DFT results

BaY2MgO5 [Immm], holes
functional: r2SCAN + SOC
maximum power factor divided by relaxation time at 300 K: 30 ×10¹⁰ W/(m K² s)
maximum power factor divided by relaxation time at 600 K: 48 ×10¹⁰ W/(m K² s)
maximum power factor divided by relaxation time at 900 K: 56 ×10¹⁰ W/(m K² s)

CdZnSe$_2$ [#115], selenium vacancy (VSe)
functional: HSE06
remark: further charges may be stable
transition level ε(2+/0) measured from the VBM: 1.01 eV
transition level ε(2+/0) measured down from the CBM: 0.83 eV

Ba$_4$IrAuBr$_2$ [#10]
functional: r2SCAN+rVV10
ρλ product along the least favorable axis: 84.1 ×10⁻¹⁶ Ω m²

Sc(OH)Br$_2$·5H$_2$O [#2]
functional: r2SCAN+rVV10
second-order elastic constant C$_{24}$: 7.5 GPa
second-order elastic constant C$_{25}$: -4.0 GPa
second-order elastic constant C$_{26}$: -3.9 GPa
second-order elastic constant C$_{34}$: 5.6 GPa
second-order elastic constant C$_{35}$: -2.3 GPa
second-order elastic constant C$_{36}$: -4.9 GPa

hexagonal close-packed Pd
functional: LDA (VWN)
N(E) within ~0.2 eV of E$_F$: 2.349 states/eV per atom
mean Fermi speed: 2.548 10⁵ m/s

Eu$_2$ZnNiO$_6$ [#14]
functional: HSE06
maximum absolute local magnetic moment on Eu (atomic-sphere integration): 5.90 μB

C6H22Cl4N2Sn [P-1], 119Sn Mössbauer spectrum
functional: r2SCAN+rVV10
isomer shift at Sn nuclei (CaSnO$_3$ or SnO$_2$ standard): 1.62 mm/s
QS(Sn): 4.55 mm/s
EFG V$_{zz}$ (Sn): -54.8 ×10²¹ V/m²
asymmetry parameter of the electric field gradient at Sn: 0.03

Sc$_2$ZrTiCo$_4$ [#123], +2.4% biaxial strain parallel to (100)
functional: r2SCAN+rVV10
remark: doubtful
volume: 15 Å³/atom